Within DFT-r2SCAN, CaPt2AlSi (I-4m2) is found to have a unit cell volume of 182.5 Å³, a number of formula units Z of 2 and a volume per atom of 18.25 Å³. Within DFT-r2SCAN, Cs$_{16}$ClF$_{15}$ (Fm$\bar{3}$m) is found to have a cell volume of 3191 Å³ and a number of atoms in the cell of 128.